Computed values

At the r²SCAN level, Ni$_{9}$P$_{8}$Ta$_{6}$Zr$_{77}$ amorphous alloy (remark: a learned potential made the glass) shows a DOS at the Fermi level of 0.99 per eV per atom and a γ$_{band}$ of 2.8 ×10⁻⁴ k_B/K per atom.